Calculated properties

Bi4SnTe7 [P-3m1] by r2SCAN and r2SCAN+rVV10 => electronic part of the relative permittivity (εel) 27.3, vibrational part of the static dielectric constant 78.1, index of refraction (n) 5.23, linear birefringence 0.983, below-gap reflectance 0.461, electronic polarisability 88.6 Å³ per formula unit
cubic CaSiF6 (calcium silicofluoride) [Fm-3m, cubic] by r²SCAN (remark: has imaginary modes) => electronic part of the relative permittivity (εel) 1.78, index of refraction (n) 1.34, linear birefringence 0.000, below-gap reflectance 0.021, electronic polarisability 6.02 Å³ per formula unit, ωLO,max 836 1/cm
monoclinic Ca3IrO6 [P2_1/c, monoclinic] by HSE => electronic part of the relative permittivity (εel) 4.89, index of refraction (n) 2.21, linear birefringence 0.075, below-gap reflectance 0.142, electronic polarisability 17.2 Å³ per formula unit
monoclinic Ba3Ho2Cu2PtO10 [C2/m, monoclinic] by HSE => electronic part of the relative permittivity (εel) 4.35, index of refraction (n) 2.09, linear birefringence 0.158, below-gap reflectance 0.124, electronic polarisability 32.3 Å³ per formula unit
CaZn2(PO4)2 [P-1] by r²SCAN => electronic part of the relative permittivity (εel) 2.75, vibrational part of the static dielectric constant 4.62, index of refraction (n) 1.66, linear birefringence 0.038, below-gap reflectance 0.061, electronic polarisability 14.5 Å³ per formula unit
Ca6ZrO8 [Fm-3m] by r²SCAN => electronic part of the relative permittivity (εel) 3.42, vibrational part of the static dielectric constant 9.39, index of refraction (n) 1.85, linear birefringence 0.000, below-gap reflectance 0.089, electronic polarisability 23.2 Å³ per formula unit
orthorhombic HfTiO4 (hafnium titanate) [Cmmm, orthorhombic] by r²SCAN (remark: has imaginary modes) => electronic part of the relative permittivity (εel) 5.60, index of refraction (n) 2.37, linear birefringence 0.239, below-gap reflectance 0.165, electronic polarisability 9.94 Å³ per formula unit, ωLO,max 799 1/cm; vs observed: HfTiO4 (orthorhombic, Pbcn): refractive index 2.2 (film, at 550 nm, annealed, XPS Hf:Ti 0.38:0.62)
monoclinic Li2SeO4·H2O [P2_1, monoclinic] by r²SCAN => electronic part of the relative permittivity (εel) 2.35, vibrational part of the static dielectric constant 2.73, index of refraction (n) 1.53, linear birefringence 0.038, below-gap reflectance 0.044, electronic polarisability 8.26 Å³ per formula unit
orthorhombic Ca4N2Te [Cmcm, orthorhombic] by r²SCAN (remark: has imaginary modes) => electronic part of the relative permittivity (εel) 6.51, index of refraction (n) 2.55, linear birefringence 0.027, below-gap reflectance 0.191, electronic polarisability 23.0 Å³ per formula unit, ωLO,max 514 1/cm
triclinic AuTiF6 [P-1, triclinic] by HSE => electronic part of the relative permittivity (εel) 2.86, index of refraction (n) 1.69, linear birefringence 0.162, below-gap reflectance 0.066, electronic polarisability 9.90 Å³ per formula unit
orthorhombic Ca2ZnO3 [Immm, orthorhombic] by r²SCAN (remark: has imaginary modes) => electronic part of the relative permittivity (εel) 3.96, index of refraction (n) 1.99, linear birefringence 0.034, below-gap reflectance 0.110, electronic polarisability 8.80 Å³ per formula unit, ωLO,max 593 1/cm
Ag3BiS3 [R3c] by HSE => electronic part of the relative permittivity (εel) 7.73, index of refraction (n) 2.78, linear birefringence 0.101, below-gap reflectance 0.222, electronic polarisability 26.4 Å³ per formula unit
trigonal AgAlS2 (silver aluminum disulfide) [P3m1, trigonal] by HSE => electronic part of the relative permittivity (εel) 6.45, index of refraction (n) 2.54, linear birefringence 0.151, below-gap reflectance 0.189, electronic polarisability 11.3 Å³ per formula unit; vs observed: AgAlS2 (chalcopyrite, I-42d): refractive index 2.3
Mg3Si4O10(O2) [Cc] by HSE => electronic part of the relative permittivity (εel) 2.39, index of refraction (n) 1.55, linear birefringence 0.038, below-gap reflectance 0.046, electronic polarisability 17.3 Å³ per formula unit
triclinic ZnGa2Te2Se2 [P1, triclinic] by HSE => electronic part of the relative permittivity (εel) 7.59, index of refraction (n) 2.76, linear birefringence 0.099, below-gap reflectance 0.219, electronic polarisability 30.9 Å³ per formula unit
r-boron monosulfide [R-3m, rhombohedral] by HSE => electronic part of the relative permittivity (εel) 5.68, index of refraction (n) 2.38, linear birefringence 0.600, below-gap reflectance 0.167, electronic polarisability 3.99 Å³ per formula unit
cubic Ca4As2Se [Fd-3m, cubic] by r2SCAN and r2SCAN+rVV10 => electronic part of the relative permittivity (εel) 5.11, vibrational part of the static dielectric constant 3.90, index of refraction (n) 2.26, linear birefringence 0.000, below-gap reflectance 0.149, electronic polarisability 31.3 Å³ per formula unit
tetragonal CuMg4O5 [I4/mmm, tetragonal] by HSE => electronic part of the relative permittivity (εel) 3.52, index of refraction (n) 1.88, linear birefringence 0.013, below-gap reflectance 0.093, electronic polarisability 10.1 Å³ per formula unit
orthorhombic Co2(PO4)(OH) (cobalt hydroxide phosphate) [Pnnm, orthorhombic] by r2SCAN+U and HSE06 => electronic part of the relative permittivity (εel) 2.90, vibrational part of the static dielectric constant 3.49, index of refraction (n) 1.70, linear birefringence 0.030, below-gap reflectance 0.068, electronic polarisability 9.37 Å³ per formula unit
szomolnokite (FeSO4·H2O) [C2/c] by r2SCAN+U and HSE06 => electronic part of the relative permittivity (εel) 2.62, vibrational part of the static dielectric constant 4.21, index of refraction (n) 1.62, linear birefringence 0.077, below-gap reflectance 0.056, electronic polarisability 7.71 Å³ per formula unit; vs observed: refractive index 1.623 (szomolnokite, at 589 nm)
monoclinic Bi2ZnO4 [C2/m, monoclinic] by HSE => electronic part of the relative permittivity (εel) 5.02, index of refraction (n) 2.24, linear birefringence 0.279, below-gap reflectance 0.146, electronic polarisability 14.4 Å³ per formula unit
orthorhombic ZnBeS2 [Pmc2_1, orthorhombic] by r²SCAN => electronic part of the relative permittivity (εel) 5.20, vibrational part of the static dielectric constant 2.73, index of refraction (n) 2.28, linear birefringence 0.039, below-gap reflectance 0.152, electronic polarisability 9.41 Å³ per formula unit
rhombohedral FeSO3 (ferrous sulfite) [R-3, rhombohedral] by HSE => electronic part of the relative permittivity (εel) 3.28, index of refraction (n) 1.81, linear birefringence 0.011, below-gap reflectance 0.083, electronic polarisability 6.34 Å³ per formula unit
orthorhombic SrLuCuS3 [Cmcm, orthorhombic] by r²SCAN => electronic part of the relative permittivity (εel) 6.05, vibrational part of the static dielectric constant 8.52, index of refraction (n) 2.46, linear birefringence 0.178, below-gap reflectance 0.178, electronic polarisability 18.9 Å³ per formula unit
tetragonal TiTa2O6 [P4_2/mnm, tetragonal] by r2SCAN+U and HSE06 => electronic part of the relative permittivity (εel) 7.93, vibrational part of the static dielectric constant 25.7, index of refraction (n) 2.82, linear birefringence 0.748, below-gap reflectance 0.227, electronic polarisability 17.7 Å³ per formula unit
orthorhombic Ba2InSbSe5 [Cmc2_1, orthorhombic] by HSE => electronic part of the relative permittivity (εel) 7.46, index of refraction (n) 2.73, linear birefringence 0.366, below-gap reflectance 0.215, electronic polarisability 43.9 Å³ per formula unit
KAs [P212121] by r2SCAN and r2SCAN+rVV10 => electronic part of the relative permittivity (εel) 6.52, vibrational part of the static dielectric constant 3.47, index of refraction (n) 2.55, linear birefringence 0.744, below-gap reflectance 0.191, electronic polarisability 9.43 Å³ per formula unit
SrSnV2O8 [C2/c] by r²SCAN => electronic part of the relative permittivity (εel) 3.47, vibrational part of the static dielectric constant 5.27, index of refraction (n) 1.86, linear birefringence 0.079, below-gap reflectance 0.091, electronic polarisability 19.2 Å³ per formula unit
elpasolite Cs2KCuF6 by HSE => electronic part of the relative permittivity (εel) 2.44, index of refraction (n) 1.56, linear birefringence 0.000, below-gap reflectance 0.048, electronic polarisability 13.9 Å³ per formula unit
monoclinic La2MgCrO6 [C2/m, monoclinic] by r2SCAN+U and HSE06 => electronic part of the relative permittivity (εel) 4.81, vibrational part of the static dielectric constant 23.5, index of refraction (n) 2.19, linear birefringence 0.135, below-gap reflectance 0.140, electronic polarisability 15.7 Å³ per formula unit
MgIn2SnO6 [R3] by HSE => electronic part of the relative permittivity (εel) 3.83, index of refraction (n) 1.96, linear birefringence 0.048, below-gap reflectance 0.105, electronic polarisability 13.8 Å³ per formula unit
rhombohedral Zn2GaSbO6 [R3, rhombohedral] by HSE => electronic part of the relative permittivity (εel) 4.01, index of refraction (n) 2.00, linear birefringence 0.031, below-gap reflectance 0.111, electronic polarisability 12.5 Å³ per formula unit